1. K₂Mn(SO₄)₂·2H₂O (space group P1̄): r2SCAN+U sulfur 3p occupation number per atom 1.2, centre of gravity of the occupied S 3p states with respect to the top of the valence band -6.92 eV, oxygen 2p occupation number per atom 5.0, centre of gravity of the occupied O 2p states with respect to the top of the valence band -3.94 eV
2. C7H9Br4NTi (space group Aea2): r2SCAN+rVV10 nitrogen 2p occupation number per atom 3.6, centre of gravity of the occupied N 2p states with respect to the top of the valence band -4.39 eV, hydrogen 1s occupation number per atom 0.7, centre of gravity of the occupied H 1s states with respect to the top of the valence band -4.79 eV, titanium 3d occupation number per atom 2.3, centre of gravity of the occupied Ti 3d states with respect to the top of the valence band -1.98 eV
3. ordered K₁.₅Li₀.₅UTe₃ (space group C2/m): r2SCAN+rVV10 potassium 3p occupation number per atom 6.0, centroid of the occupied K 3p PDOS (E_F = 0) -14.27 eV, uranium 6d occupation number per atom 2.4, uranium 5f occupation number per atom 2.9, centroid of the occupied U 5f PDOS (E_F = 0) -0.85 eV, tellurium 5s occupation number per atom 1.7
4. La₆RhPt₂ (space group P2₁/c): r²SCAN lanthanum 5d occupation number per atom 2.1, centroid of the occupied La 5d PDOS (E_F = 0) -1.78 eV, lanthanum 4f occupation number per atom 0.2, centroid of the occupied La 4f PDOS (E_F = 0) -2.11 eV, rhodium 4d occupation number per atom 8.3, centroid of the occupied Rh 4d PDOS (E_F = 0) -2.94 eV
5. C₁₅H₁₀Cl₄N₂O₅ (space group P1̄): r2SCAN+rVV10 nitrogen 2p occupation number per atom 3.7, centre of gravity of the occupied N 2p states with respect to the top of the valence band -6.09 eV, chlorine 3p occupation number per atom 5.0, centre of gravity of the occupied Cl 3p states with respect to the top of the valence band -3.22 eV
6. Ba₂CaPd (space group Pnna): r²SCAN barium 5p occupation number per atom 6.0, centroid of the occupied Ba 5p PDOS (E_F = 0) -14.46 eV, palladium 4d occupation number per atom 9.7, centroid of the occupied Pd 4d PDOS (E_F = 0) -3.12 eV
7. La2IrGe3 (space group P6/mmm): r²SCAN germanium 4s occupation number per atom 1.3, centroid of the occupied Ge 4s PDOS (E_F = 0) -8.99 eV, germanium 4p occupation number per atom 2.8, centroid of the occupied Ge 4p PDOS (E_F = 0) -3.09 eV
8. CaPdAl4 (space group Cmcm): r²SCAN palladium 4d occupation number per atom 9.3, centroid of the occupied Pd 4d PDOS (E_F = 0) -4.37 eV, aluminum 3p occupation number per atom 2.3, centroid of the occupied Al 3p PDOS (E_F = 0) -3.08 eV
9. C5H5N3OS (space group P21/c): r2SCAN+rVV10 nitrogen 2p occupation number per atom 3.4, centre of gravity of the occupied N 2p states with respect to the top of the valence band -4.49 eV, sulfur 3p occupation number per atom 3.9, centre of gravity of the occupied S 3p states with respect to the top of the valence band -2.53 eV
10. RhAu₂Zn₅ (space group I4/mmm): r²SCAN rhodium 4d occupation number per atom 8.9, centroid of the occupied Rh 4d PDOS (E_F = 0) -2.54 eV, gold 5d occupation number per atom 9.8, centroid of the occupied Au 5d PDOS (E_F = 0) -5.22 eV, zinc 3d occupation number per atom 10, centroid of the occupied Zn 3d PDOS (E_F = 0) -7.82 eV
11. Pb₂InAlS₅ (space group Cmc2₁): r²SCAN aluminum 3p occupation number per atom 1.6, sulfur 3p occupation number per atom 4.7, centre of gravity of the occupied S 3p states with respect to the top of the valence band -2.34 eV
12. K₂InTe₂ (space group Cmc2₁): r2SCAN+rVV10 potassium 3p occupation number per atom 6.0, centroid of the occupied K 3p PDOS (E_F = 0) -15.14 eV, indium 5s occupation number per atom 1.5, centroid of the occupied In 5s PDOS (E_F = 0) -5.13 eV, indium 5p occupation number per atom 1.7, tellurium 5s occupation number per atom 1.8
13. Zn2(BO3)Br (space group R-3c): r²SCAN zinc 3d occupation number per atom 9.9, centre of gravity of the occupied Zn 3d states with respect to the top of the valence band -4.41 eV, boron 2p occupation number per atom 1.0, centre of gravity of the occupied B 2p states with respect to the top of the valence band -4.60 eV, oxygen 2p occupation number per atom 5.2, centre of gravity of the occupied O 2p states with respect to the top of the valence band -3.27 eV
14. CaIr₂Al₃ (space group Cmcm): r²SCAN iridium 5d occupation number per atom 8.3, centroid of the occupied Ir 5d PDOS (E_F = 0) -3.09 eV, aluminum 3p occupation number per atom 2.3, centroid of the occupied Al 3p PDOS (E_F = 0) -3.57 eV
15. Zr₃Ti₂Co₄ (space group C2/m): r²SCAN zirconium 4d occupation number per atom 3.1, centroid of the occupied Zr 4d PDOS (E_F = 0) -2.10 eV, titanium 3d occupation number per atom 2.9, centroid of the occupied Ti 3d PDOS (E_F = 0) -2.02 eV, cobalt 3d occupation number per atom 7.9, centroid of the occupied Co 3d PDOS (E_F = 0) -1.99 eV
16. InSn₃Te₄ (space group P4/mmm): r2SCAN+rVV10 indium 5s occupation number per atom 1.5, centroid of the occupied In 5s PDOS (E_F = 0) -4.58 eV, indium 5p occupation number per atom 1.5, tin 5s occupation number per atom 1.9, centroid of the occupied Sn 5s PDOS (E_F = 0) -6.39 eV, tin 5p occupation number per atom 2.0
17. K3La(BO3)2 (space group Pnnm): r²SCAN boron 2p occupation number per atom 1.1, centre of gravity of the occupied B 2p states with respect to the top of the valence band -3.98 eV, oxygen 2p occupation number per atom 4.9, centre of gravity of the occupied O 2p states with respect to the top of the valence band -2.38 eV
18. Cr₂Pd₉Pt (space group P4/mmm): r²SCAN chromium 3d occupation number per atom 4.8, centroid of the occupied Cr 3d PDOS (E_F = 0) -1.91 eV, palladium 4d occupation number per atom 9.3, centroid of the occupied Pd 4d PDOS (E_F = 0) -2.78 eV, platinum 5d occupation number per atom 9.0, centroid of the occupied Pt 5d PDOS (E_F = 0) -2.77 eV
19. La₂InGe₂ (space group Pbam): r²SCAN indium 5p occupation number per atom 1.8, centroid of the occupied In 5p PDOS (E_F = 0) -2.09 eV, germanium 4s occupation number per atom 1.3, centroid of the occupied Ge 4s PDOS (E_F = 0) -8.47 eV, germanium 4p occupation number per atom 2.7, centroid of the occupied Ge 4p PDOS (E_F = 0) -2.60 eV
20. Cu₃InO₆ (space group Cmmm): r²SCAN copper 3d occupation number per atom 8.9, centre of gravity of the occupied Cu 3d states with respect to the top of the valence band -3.64 eV, indium 5s occupation number per atom 0.5, centre of gravity of the occupied In 5s states with respect to the top of the valence band -5.15 eV, indium 5p occupation number per atom 0.7, centre of gravity of the occupied In 5p states with respect to the top of the valence band -3.74 eV
21. KCrGeS₃ (space group P2₁/m): r²SCAN potassium 3p occupation number per atom 6.0, centre of gravity of the occupied K 3p states with respect to the top of the valence band -14.78 eV, chromium 3d occupation number per atom 4.7, centre of gravity of the occupied Cr 3d states with respect to the top of the valence band -2.73 eV, germanium 4s occupation number per atom 1.6, centre of gravity of the occupied Ge 4s states with respect to the top of the valence band -7.93 eV
22. HfGa3Al2 (space group Cmmm): r²SCAN hafnium 5d occupation number per atom 3.4, centroid of the occupied Hf 5d PDOS (E_F = 0) -2.79 eV, gallium 4s occupation number per atom 1.1, centroid of the occupied Ga 4s PDOS (E_F = 0) -6.56 eV, gallium 4p occupation number per atom 2.1, centroid of the occupied Ga 4p PDOS (E_F = 0) -4.19 eV
23. Sr₂AgO₃ (space group Immm): r²SCAN silver 4d occupation number per atom 9.4, centroid of the occupied Ag 4d PDOS (E_F = 0) -4.96 eV, oxygen 2p occupation number per atom 5.2, centroid of the occupied O 2p PDOS (E_F = 0) -3.07 eV
24. LaHfPd4Al2 (space group P-6m2): r²SCAN palladium 4d occupation number per atom 9.2, centroid of the occupied Pd 4d PDOS (E_F = 0) -3.76 eV, aluminum 3p occupation number per atom 2.2, centroid of the occupied Al 3p PDOS (E_F = 0) -3.01 eV